Computed values

formula; space group; theory; result
lanthanum dibromide; P-3m1; r2SCAN+D4; "unit cell volume 100.9 Å³; number of atoms in the cell 3; volume per atom 33.62 Å³"
SnSi2Ge3; P3m1; LDA; cell volume V (Z = 1) 137.8 Å³
orthorhombic dimolybdenum carbide; -; WC; "cell volume 147.9 Å³; number of atoms in the cell 12; volume per atom 12.33 Å³"
Ga2BAl3N6; P31m; PBE; "conventional cell volume 120.8 Å³; number of atoms in the cell 12"
In2Au3Sb; Cmcm; r²SCAN; "cell volume 546.3 Å³; number of atoms in the cell 24"
PbTi2HfO6; P4/mmm; SevenNet-0 (machine-learned potential); volume of the conventional unit cell (Z = 1) 118.8 Å³
NaMo2O4; P-1; r²SCAN; unit cell volume (14 atoms) 173.5 Å³
ZnMgSeS; P3m1; r2SCAN+rVV10; unit cell volume (4 atoms) 90.20 Å³
Sn3MnTe4; Pm-3m; r2SCAN+rVV10; conventional cell volume (Z = 1) 239.4 Å³
Pt2Mo-type Ni2Mo; Immm; vdW-DF-cx; "cell volume (6 atoms) 71.96 Å³; volume per atom 11.99 Å³"
MoZr4HfSi4; P4/m; PBEsol; "volume of the conventional unit cell 173.7 Å³; number of atoms in the cell 10"
rock salt zirconium nitride; Fm-3m; PBE; "unit cell volume (Z = 4) 97.38 Å³; volume per atom 12.17 Å³"
AlB2N2P; Imm2; PBEsol; "conventional cell volume (12 atoms) 107.5 Å³; volume per atom 8.960 Å³"
PbSrTiSnO6; P4/mmm; PBEsol; "unit cell volume 254.5 Å³; number of atoms in the cell 20"
LiAlC2N4; Pbcn; HSEsol; conventional cell volume (Z = 4) 310.4 Å³
In2AlGaTe3Se; Cm; HSE06; "cell volume V 500.8 Å³; number of atoms in the cell 16"